Calculated properties

[MACE-MPA-0 (machine-learned potential)] InSiO (space group R-3m): unit cell volume (hexagonal axes) = 299.6 Å³, number of formula units Z = 6
[hybrid DFT (HSE06)] LiMgCdInTe4 (space group I-4, #82): cell volume V (16 atoms) = 545.0 Å³
[DFT (r2SCAN)] Pd3Pt2NiGe3 (space group Pm, #6): volume of the unit cell = 132.2 Å³, number of formula units Z = 1
[DFT (PBEsol)] BaSrMnO4 (space group I4mm, #107): volume of the unit cell = 186.9 Å³, number of formula units Z = 2
[PET-OMAD-S (machine-learned potential)] MgGeTe3 (space group Pm, #6): unit-cell volume = 577.2 Å³, number of formula units Z = 4
[rMS-RPBEl] Sc2C (space group P-3m1, #164): unit cell volume (Z = 1) = 55.74 Å³
[hybrid DFT (HSE06)] ZnInAlSe2S2 (space group C2, #5): conventional cell volume (14 atoms) = 344.3 Å³, volume per atom = 24.59 Å³
[DFT (r2SCAN)] Bi2(SO4)3 (space group R-3c, #167): conventional cell volume (hexagonal axes) = 1776 Å³, number of formula units Z = 6
[optB86b-vdW] zeta′-Au5Sn: unit-cell volume (hexagonal axes, Z = 3) = 331.0 Å³, volume per atom = 18.39 Å³
[MACE-MPA-0 (machine-learned potential)] TiSnS4 (space group Imma): unit cell volume = 532.3 Å³, number of atoms in the cell = 24
[DFT (PBEsol)] delta-Ni2Si: unit-cell volume (Z = 4) = 127.4 Å³, volume per atom = 10.62 Å³
[PET-OMat-S (machine-learned potential)] ZrNbSi2As2 (space group P4mm, #99): conventional cell volume = 103.9 Å³, number of formula units Z = 1
[MACE-MPA-0 (machine-learned potential)] Ca2SiTe4 (space group Cmmm, #65): cell volume V (Z = 2) = 491.4 Å³, volume per atom = 35.10 Å³
[GFN1-xTB (tight binding)] SiGe (space group P-6m2, #187): cell volume = 92.72 Å³, number of formula units Z = 2, volume per atom = 23.18 Å³
[MACE-MPA-0 (machine-learned potential)] Fe3RuNi8 (space group C2/m, #12): volume of the conventional unit cell (24 atoms) = 275.7 Å³
[DFT (r2SCAN)] Hf7Te (space group Fm-3m, #225) (remark: doubtful): conventional cell volume = 695.0 Å³, number of atoms in the cell = 32, volume per atom = 21.72 Å³